First-principles data

PBE run on Mo2WTa (Fm-3m, cubic) finished: minimum optical phonon frequency ω_min at the Γ point (imaginary modes negative) = 160.6 cm^-1
r2SCAN run on Be4Sc3Ge4 (P-3m1, trigonal) finished: theoretical electronic band gap = 0.00 eV
DD-r2SCANH run on NaOCN (R3m, rhombohedral) finished: theoretical electronic band gap = 8.65 eV
PBEsol run on Rh2CaGe2 (I4/mmm, tetragonal) (remark: without LO-TO splitting) finished: highest phonon wavenumber at q = 0 (without LO–TO splitting) = 271 cm^-1
r2SCAN run on LuTeCl (Pmmn) finished: clamped-ion permittivity ε∞ computed with the r2SCAN functional = 5.59
r2SCAN+D3(BJ) run on CdCl2 (R-3m), sheet, 2 layers finished: cleaving energy = 0.20 J/m^2
r2SCAN run on PbSO4 (P3221, trigonal) finished: atomic volume = 16.9 A^3/atom
PBEsol+DMFT at 600 K with U = 10 eV, paramagnetic run on MnO2 (Fd-3m), u: 10.0, double counting: following, kelvin: 600 finished: PM-state E_gap (DMFT) = 2.4 eV, DMFT long-time local moment along one axis in the paramagnetic state, maximum over sites = 3.0 Bohr magnetons, largest single-axis instantaneous local moment from dynamical mean-field theory = 3.18 Bohr magnetons [experiment: MnO2 (β, P42/mnm): band gap 0.26 eV]
r2SCAN run on SnPO3F (P1, triclinic) (remark: without LO-TO splitting) finished: highest phonon wavenumber at q = 0 (without LO–TO splitting) = 1168 cm^-1
r2SCAN run on Y2O2Se (P-3m1, trigonal) finished: enthalpy of formation = -3.42 eV per atom
r2SCAN+rVV10 run on PbTiO3 (R-3) finished: theoretical density = 6.62 g/cm³, ΔE vs. competing phases = 47 meV/atom, atomization energy per atom = 5.87 eV per atom [experiment: PbTiO3 (macedonite, tetragonal perovskite, P4mm): density 7.82 g/cm³]
PW91 run on ZrTaC2 (I41/amd, tetragonal) (remark: doubtful: it includes the strain energy of another functional's geometry) finished: enthalpy of formation = -0.85 eV per atom